First-principles data

Crystal & Space group & Case & Functional & Remark & Result & lab value \\
\hline
Sc$_{2}$Pd$_{4}$GaSn & R$\bar{3}$m, No. 166 & - & r2SCAN & - & DOS(E$_{F}$) 0.46 per eV per atom & - \\
BaBiSe$_{3}$ & C2/m, No. 12 & - & r2SCAN+rVV10 shifted to the HSE06 gap & - & calculated energy difference ΔE (absorption onset minus band gap) 0.08 eV; threshold energy for direct absorption of 10 per micrometer 1.57 eV; α at 589 nm (direct transitions only) 31 per μm; maximum theoretical PV efficiency for a 0.5-micrometer-thick absorber (direct absorption only) 30.2 % & - \\
V$_{2}$AgO$_{6}$ (1 1 0) surface & P$\bar{1}$, No. 2 & thickness t = 9.9 Å & PBEsol & - & mean NN distance 1.734 Å; distance between the top and bottom atomic planes of the slab 9.116 Å; shortest interatomic distance 1.653 Å & - \\
SrNiIrZn & R3m, No. 160 & - & r2SCAN & - & ε′(633 nm) -0.04; Im(ε) at 633 nm 13 & - \\
Ir$_{3}$Zn & Imm2, No. 44 & - & r2SCAN & - & D(E$_{F}$) with spin-orbit interaction 0.49 per eV per atom; atomization energy per atom with SOC 5.28 eV/atom & - \\
TmAu$_{3}$Al$_{7}$ & R$\bar{3}$c, No. 167 & - & r2SCAN & - & Au–Al nearest-neighbor distance 2.57 Å; Tm–Au nearest-neighbor distance 3.22 Å & - \\
KCuScS$_{3}$ & P2$_{1}$/m, No. 11 & - & r2SCAN & - & bare intraband plasma frequency ħω_p 1.76 eV; lowest bare plasma energy over all polarisations 0.73 eV; energy of the lowest plasmon mode 15.61 eV; solar energy absorption of an opaque layer 79 %; visible light transmission (VLT) through a 10 nm film 82 %; hyperbolic bandwidth 0.27 eV & - \\
scheelite-type SrMoO4 & I41/a & - & r2SCAN & - & dE_g/dP -4.9 meV/GPa; calculated V(dE_g/dV) 0.36 eV; calculated direct-gap volume deformation potential a$_{V}$ 0.36 eV; bulk modulus under hydrostatic loading 72.8 GPa & bulk modulus 73 GPa \\
brannerite cadmium metavanadate & - & - & r2SCAN & - & rigidity modulus 44.6 GPa; Young's modulus E 114 GPa; Poisson's ratio ν 0.27; ρ 4.80 g/cm³; bulk modulus under hydrostatic loading 70.0 GPa; universal elastic anisotropy index 1.4 & density 4280 kg/m³ \\
BaAgZnAs$_{2}$ & I$\bar{4}$m2, No. 119 & using the BaCuZnAs$_{2}$ cell parameters & LDA & - & N(E) within ~0.2 eV of E$_{F}$ 0.363 states/eV per atom & - \\
Cr2S3 & P-31c & - & r2SCAN & - & bulk modulus B 74 GPa & - \\
ScInTe3 & Cmc21 & - & HSE06+D3 & - & calculated minimum direct band gap 1.14 eV; ρ 5.84 g/cm³; energy relative to the most stable decomposition products 22 meV atom⁻¹ & - \\
Al6P2AsSb3 & P3m1 & - & PBEsol & - & lowest Γ-point phonon frequency excluding acoustic modes (imaginary reported as negative) 34.08 1/cm & - \\
CoNiGeSi$_{3}$ & R3m, No. 160 & - & PBEsol & - & lowest Γ-point phonon frequency excluding acoustic modes (imaginary reported as negative) 101.4 1/cm & - \\
Sr5Hf3F22 & P21212 & - & r2SCAN & - & energy above the convex hull 0.0 meV atom⁻¹; cohesive energy of the solid 5.79 eV/atom; ρ 5.75 g/cm³; spin-orbit-corrected formation energy per atom -4.204 eV/atom & - \\
a-C$_{4}$H (2.796 g/cc) & - & - & r2SCAN+rVV10 & a learned potential made the glass; the glass is under strong stress & Cahill–Pohl κ$_{min}$ at 300 K 1.9 W m-1 K-1; glass-limit thermal conductivity from Cahill's formula for T ≫ Θ$_{D}$ 5.6 W m-1 K-1; longitudinal acoustic (LA) sound velocity v$_{LA}$ 14.8 km/s; transverse speed of sound 8.98 km/s & - \\
LiAcNI & R3m, No. 160 & - & r2SCAN+rVV10 & - & electron eff. mass (ab plane) 0.31 m_e; electron m* (∥ c) 0.30 m_e & - \\
Zr3Mn8In & P3m1 & - & r2SCAN & - & calculated electronic band gap 0.00 eV & - \\
LaGaOSe$_{2}$ & Pca2$_{1}$, No. 29 & - & r2SCAN with spin–orbit coupling & - & intrinsic carrier conc. (T = 900 K) 6.5e+14 cm⁻³ & - \\
Fe5Ga & Cmmm & neutral Fe vacancy, site 2a at 0 0 0, Fe-rich & r2SCAN & - & ΔE$_{f}$ without atomic relaxation 1.23 eV; change in net magnetisation -2.9 Bohr magnetons & - \\
P-3m1 SrMg2As2(0001) on I4/mmm K2HgO2(001) & - & - & r2SCAN+rVV10 & - & work of separation per unit area 0.59 J/m²; minimum distance across the interface d$_{min}$ 2.06 Å; interfacial dipole 3.20 eV & - \\
Ca$_{3}$SnTe$_{4}$ & P4/mmm, No. 123 & - & HSE06 with spin–orbit coupling & - & thermoelectric power of the undoped crystal at 600 K 88 uV/K; thermoelectric power of the undoped crystal at 900 K 38 uV/K & - \\
RbZn$_{2}$(BO$_{3}$)Cl$_{2}$ & R32, No. 155 & $\mathrm{Va_{Cl}}$ defect & r2SCAN with HSE06 band edges & - & no. of unpaired electrons for defect charge +1 0.00; no. of unpaired electrons for defect charge 0 1; no. of unpaired electrons for defect charge -1 0.00 & - \\
PbHg$_{2}$ZnF$_{8}$ & P2/m, No. 10 & - & r2SCAN shifted to the HSE06 gap & - & long-wavelength refractive index 1.75; electronic dielectric constant 3.07; index of refraction n for 589 nm light 1.79; long-wavelength birefringence 0.040; optical birefringence at 589 nm 0.044; Abbe number (ν$_{d}$) 29 & - \\
Hf2Pd3In & Cmmm & - & r2SCAN & - & D(E$_{F}$) with spin-orbit interaction 0.43 per eV per atom & - \\
NaGaS$_{2}$ & I$\bar{4}$2d, No. 122 & - & PET-OMAD-S (machine-learned potential) & - & lowest Γ-point phonon frequency excluding acoustic modes (imaginary reported as negative) 83.24 1/cm & - \\
vivianite-type Co$_{3}$(PO$_{4}$)$_{2}$·8H$_{2}$O & - & - & r2SCAN+U+rVV10 & - & conduction-band density-of-states effective mass 16 m_e; N$_{c}$ at 300 K 1.7e+21 cm⁻³; spacing of the two lowest conduction bands in the spin channel of the CBM 1.00 eV; energy of the opposite-spin conduction band minimum above the CBM 0.37 eV; effective hole mass 8.0 m_e; hole effective mass parallel to the layers 5.3 m_e & - \\
Zr2Co & I4/mcm & - & optB86b-vdW & - & m$_{spin}$(Zr) 0.00 Bohr magnetons; m$_{spin}$(Co) 0.00 Bohr magnetons & - \\
Nd$_{2}$Ti$_{2}$O$_{5}$S$_{2}$ & I4/mmm, No. 139 & $\mathrm{Mg_{Nd}}$ defect, Δμ at the growth limit of lowest defect ΔH$_{f}$ & r2SCAN with HSE06 band edges & further charges may be stable & midgap formation energy 1.50 eV & - \\
Cd$_{3}$BeTe$_{4}$ & P$\bar{4}$3m, No. 215 & - & HSEsol & - & formation energy from the elements -0.50 eV/atom & - \\
ScNi4Ag & F-43m & - & r2SCAN & - & average spin moment m$_{s}$ per Ni site including the moments it induces 0.32 Bohr magnetons & - \\
LuCo2Ge2 & I4/mmm & +3% uniaxial strain along [001], other dimensions held & SCAN & - & N(E) within ~0.2 eV of E$_{F}$ 0.378 states/eV per atom & - \\